{"formula": "Cu2HgSiSe4", "sg": "I-42m, #121", "xc": "r2SCAN", "heat capacity at 50 K and constant volume [J/(mol K)]": 76.8, "heat capacity at 100 K and constant volume [J/(mol K)]": 134.4, "heat capacity at 200 K and constant volume [J/(mol K)]": 175.2, "heat capacity at 298 K and constant volume [J/(mol K)]": 187.2, "heat capacity at 600 K and constant volume [J/(mol K)]": 196.0, "heat capacity at 1000 K and constant volume [J/(mol K)]": 198.4}
{"formula": "ditungsten carbide (W2C)", "sg": "P-31m, #162", "xc": "r2SCAN", "heat capacity at 50 K and constant volume [J/(mol K)]": 18.3, "heat capacity at 100 K and constant volume [J/(mol K)]": 37.2, "heat capacity at 200 K and constant volume [J/(mol K)]": 50.7, "heat capacity at 298 K and constant volume [J/(mol K)]": 59.4, "heat capacity at 600 K and constant volume [J/(mol K)]": 69.6, "heat capacity at 1000 K and constant volume [J/(mol K)]": 72.9}